Q: What does r2SCAN meta-GGA give for the strontium calcium copper fluoride SrCaCu<sub>2</sub>F<sub>8</sub> (I-4, no. 82)?
A: The mean on site force constant (Sr) is 143 N/m, the mean on site force constant (Ca) is 132 N/m, the mean on site force constant (Cu) is 222 N/m and the mean on site force constant (F) is 104 N/m.

Task: estimate the r2SCAN+rVV10 result for the magnesium mercury selenide MgHgSe<sub>2</sub> (Cm, no. 8).
Answer: mean on site force constant (Mg) 77 N/m, mean on site force constant (Hg) 91 N/m and mean on site force constant (Se) 106 N/m

Q: What does r2SCAN+rVV10 give for PdGeSe<sub>3</sub> (C2/m, no. 12)?
A: The mean on site force constant (Pd) is 175 N/m, the mean on site force constant (Ge) is 212 N/m and the mean on site force constant (Se) is 142 N/m.

Task: estimate the r2SCAN meta-GGA result for the molybdenum phosphide MoP (I4<sub>1</sub>md, no. 109).
Answer: mean on site force constant (Mo) 268 N/m and mean on site force constant (P) 229 N/m

Task: estimate the r2SCAN+U result for BaCoV2O8 (P-3).
Answer: mean on site force constant (Ba) 66 N/m, mean on site force constant (Co) 504 N/m, mean on site force constant (V) 724 N/m and mean on site force constant (O) 242 N/m

Q: What does r2SCAN meta-GGA give for the palladium copper boride Pd<sub>5</sub>Cu<sub>5</sub>B<sub>2</sub> (F-43m, no. 216)?
A: The mean on site force constant (Pd) is 152 N/m, the mean on site force constant (Cu) is 104 N/m and the mean on site force constant (B) is 116 N/m.

Q: What does r2SCAN meta-GGA give for trippkeite CuAs<sub>2</sub>O<sub>4</sub>?
A: The mean on site force constant (Cu) is 238 N/m, the mean on site force constant (As) is 356 N/m and the mean on site force constant (O) is 218 N/m.

Q: What does r2SCAN meta-GGA give for Sc<sub>2</sub>Ba<sub>3</sub>TeO<sub>9</sub> (P6<sub>3</sub>mc, no. 186)?
A: The mean on site force constant (Ba) is 87 N/m, the mean on site force constant (Sc) is 295 N/m, the mean on site force constant (Te) is 746 N/m and the mean on site force constant (O) is 179 N/m.

Q: What does r2SCAN+rVV10 give for elpasolite YLiCs<sub>2</sub>Cl<sub>6</sub>?
A: The mean on site force constant (Cs) is 26 N/m, the mean on site force constant (Li) is 20 N/m, the mean on site force constant (Y) is 176 N/m and the mean on site force constant (Cl) is 55 N/m.

Task: estimate the r2SCAN meta-GGA result for cubic AlLiK<sub>2</sub>F<sub>6</sub>.
Answer: mean on site force constant (K) 61 N/m, mean on site force constant (Li) 36 N/m, mean on site force constant (Al) 390 N/m and mean on site force constant (F) 122 N/m

Q: What does r2SCAN+rVV10 give for NiAs-type LaI?
A: The mean on site force constant (La) is 80 N/m and the mean on site force constant (I) is 75 N/m.

Task: estimate the r2SCAN meta-GGA result for Ga(SO₄)F (P1̄, triclinic).
Answer: mean on site force constant (Ga) 302 N/m, mean on site force constant (S) 1265 N/m, mean on site force constant (O) 393 N/m and mean on site force constant (F) 153 N/m

Q: What does r2SCAN+rVV10 give for the potassium aluminum bromide KAlBr<sub>4</sub> (Pnna, no. 52)?
A: The mean on site force constant (K) is 26 N/m, the mean on site force constant (Al) is 211 N/m and the mean on site force constant (Br) is 75 N/m.

Task: estimate the r2SCAN meta-GGA result for BaCa2(CO3)2F2 (Cmcm).
Answer: mean on site force constant (Ba) 87 N/m, mean on site force constant (Ca) 140 N/m, mean on site force constant (C) 905 N/m, mean on site force constant (O) 386 N/m and mean on site force constant (F) 73 N/m

Q: What does r2SCAN+rVV10 give for the zinc gallium chromium telluride Zn<sub>2</sub>GaCr<sub>3</sub>Te<sub>8</sub> (R-3m, no. 166)?
A: The mean on site force constant (Zn) is 78 N/m, the mean on site force constant (Ga) is 73 N/m, the mean on site force constant (Cr) is 143 N/m and the mean on site force constant (Te) is 115 N/m.

Task: estimate the r2SCAN meta-GGA result for Er₂CuB₄O₁₀ (P2₁/c, monoclinic).
Answer: mean on site force constant (Er) 260 N/m, mean on site force constant (Cu) 227 N/m, mean on site force constant (B) 475 N/m and mean on site force constant (O) 347 N/m

Q: What does r2SCAN meta-GGA give for BeGaAlSe4 (I-4)?
A: The mean on site force constant (Be) is 111 N/m, the mean on site force constant (Ga) is 159 N/m, the mean on site force constant (Al) is 173 N/m and the mean on site force constant (Se) is 142 N/m.

Q: What does r2SCAN meta-GGA give for NaZn13-type Cu<sub>13</sub>Ba?
A: The mean on site force constant (Ba) is 81 N/m and the mean on site force constant (Cu) is 105 N/m.

Q: What does r2SCAN meta-GGA give for AlSrSiH (P3m1, no. 156)?
A: The mean on site force constant (Sr) is 73 N/m, the mean on site force constant (Al) is 157 N/m, the mean on site force constant (Si) is 135 N/m and the mean on site force constant (H) is 63 N/m.

Task: estimate the r2SCAN meta-GGA result for the titanium chromium phosphide TiCrP (P-62m, no. 189).
Answer: mean on site force constant (Ti) 173 N/m, mean on site force constant (Cr) 246 N/m and mean on site force constant (P) 247 N/m

Q: What does r2SCAN meta-GGA give for the titanium niobium carbide Ti<sub>2</sub>Nb<sub>2</sub>C<sub>3</sub> (C2/m, no. 12)?
A: The mean on site force constant (Ti) is 260 N/m, the mean on site force constant (Nb) is 288 N/m and the mean on site force constant (C) is 253 N/m.

Q: What does r2SCAN meta-GGA give for Ba3SrSn2 (Ibam)?
A: The mean on site force constant (Ba) is 39 N/m, the mean on site force constant (Sr) is 55 N/m and the mean on site force constant (Sn) is 52 N/m.

Q: What does r2SCAN meta-GGA give for AlCuGeS<sub>4</sub> (I-4, no. 82)?
A: The mean on site force constant (Cu) is 63 N/m, the mean on site force constant (Al) is 203 N/m, the mean on site force constant (Ge) is 248 N/m and the mean on site force constant (S) is 160 N/m.

Q: What does r2SCAN meta-GGA give for the calcium hafnium oxide Ca<sub>4</sub>Hf<sub>4</sub>O<sub>11</sub> (Pm, no. 6)?
A: The mean on site force constant (Ca) is 111 N/m, the mean on site force constant (Hf) is 352 N/m and the mean on site force constant (O) is 181 N/m.

Q: What does r2SCAN meta-GGA give for the silver zinc gallium oxide AgZn<sub>2</sub>GaO<sub>4</sub> (I-42m, no. 121)?
A: The mean on site force constant (Ag) is 67 N/m, the mean on site force constant (Zn) is 153 N/m, the mean on site force constant (Ga) is 363 N/m and the mean on site force constant (O) is 210 N/m.

Task: estimate the r2SCAN meta-GGA result for the rhodium antimonide RhSb (Pnma, no. 62).
Answer: mean on site force constant (Rh) 127 N/m and mean on site force constant (Sb) 166 N/m

Q: What does r2SCAN+rVV10 give for CuAgPSe<sub>4</sub> (I-4, no. 82)?
A: The mean on site force constant (Ag) is 61 N/m, the mean on site force constant (Cu) is 87 N/m, the mean on site force constant (P) is 236 N/m and the mean on site force constant (Se) is 124 N/m.

Q: What does r2SCAN meta-GGA give for AuRhS2 (R-3m)?
A: The mean on site force constant (Au) is 115 N/m, the mean on site force constant (Rh) is 301 N/m and the mean on site force constant (S) is 227 N/m.

Task: estimate the r2SCAN+rVV10 result for the tantalum selenide TaSe<sub>3</sub> (P2<sub>1</sub>/m, no. 11).
Answer: mean on site force constant (Ta) 249 N/m and mean on site force constant (Se) 146 N/m

Q: What does r2SCAN meta-GGA give for C-type Ho<sub>2</sub>O<sub>3</sub>?
A: The mean on site force constant (Ho) is 261 N/m and the mean on site force constant (O) is 175 N/m.

Task: estimate the r2SCAN meta-GGA result for La<sub>2</sub>SiO<sub>7</sub>C (P-1, no. 2).
Answer: mean on site force constant (La) 192 N/m, mean on site force constant (Si) 707 N/m, mean on site force constant (C) 885 N/m and mean on site force constant (O) 311 N/m

Task: estimate the r2SCAN meta-GGA result for Cu7Ge (Fm-3m).
Answer: mean on site force constant (Cu) 103 N/m and mean on site force constant (Ge) 115 N/m